{"formula": "amorphous Ge0.28As0.27Te0.26S0.19", "xc": "r2SCAN+rVV10", "remark": "a learned potential made the glass", "phonon contribution to the entropy at 300 K [k_B per atom]": 4.69, "zero-point vibrational energy (ZPVE) [meV atom⁻¹]": 29.1}
{"formula": "Ba2AuIn3Al4", "sg": "No. 115", "xc": "r²SCAN", "energy above the convex hull [meV atom⁻¹]": 89, "crystal binding energy relative to isolated atoms [eV atom⁻¹]": 3.33, "total density of states (TDOS) at E_F [per eV per atom]": 0.34, "Sommerfeld parameter γ from the bare DOS at E_F [mJ/(mol K²)]": 7.9, "crystal density [g/cm³]": 6.01, "ΔE_f with SOC [eV atom⁻¹]": -0.427}
{"formula": "LiMoCl6", "sg": "R-3", "xc": "PBEsol+DMFT", "γ [mJ/(mol K²)]": 39.336}
{"formula": "TaNbAsBi", "sg": "No. 25", "xc": "PBEsol+DMFT", "γ [mJ/(mol K²)]": 0.296}